With r2SCAN+rVV10, we obtain for Cs<sub>2</sub>CaSnI<sub>6</sub> in P2<sub>1</sub>/c, #14 a cell volume V (20 atoms) of 902.8 Å³.
With r2SCAN+D3(BJ), we obtain for bismuth oxytelluride in I4/mmm, #139 a cell volume V (10 atoms) of 200.0 Å³.
With DFT-r2SCAN, we obtain for lanthanum sesquioxide in R-3m, #166 a cell volume V (hexagonal axes, 150 atoms) of 2463 Å³.
With MACE-MPA-0 (machine-learned potential), we obtain for UFeAs<sub>2</sub> in P4/nmm, #129 a cell volume V of 141.3 Å³ and a number of formula units Z of 2.
With DFT-r2SCAN, we obtain for MgScO(BO<sub>3</sub>) in P2<sub>1</sub>/m, #11 a cell volume V (Z = 2) of 142.9 Å³ and a volume per atom of 10.21 Å³.
Calculations on AlMo<sub>5</sub> in Cmmm, #65 with DFT-r2SCAN yield a cell volume V of 185.5 Å³ and a number of formula units Z of 2.
Calculations on AgHg<sub>2</sub>GaSe<sub>2</sub>S<sub>2</sub> in P1, #1 with PET-OMAD-S (machine-learned potential) yield a cell volume V (16 atoms) of 395.0 Å³ and a volume per atom of 24.69 Å³.
Calculations on ordered Ga<sub>0.5</sub>Al<sub>0.5</sub>Sb in F-43m, #216 with MACE-MPA-0 (machine-learned potential) yield a cell volume V (64 atoms) of 1911 Å³.
Calculations on GeSb<sub>2</sub>S<sub>4</sub> in I-4m2, #119 with rVV10 yield a cell volume V of 338.4 Å³, a number of atoms in the cell of 14 and a volume per atom of 24.17 Å³.
With r2SCAN+D3(BJ), we obtain for zinc-blende ZnSe in F-43m a cell volume V (8 atoms) of 179.1 Å³.
With DFT (LDA), we obtain for VO3 in P6322 (remark: doubtful) a cell volume V of 87.48 Å³, a number of atoms in the cell of 8 and a volume per atom of 10.94 Å³.
Calculations on germanium(IV) oxide in P6<sub>3</sub>/mmc, #194 with r2SCAN+D3(BJ) yield a cell volume V of 247.4 Å³, a number of formula units Z of 4 and a volume per atom of 20.62 Å³.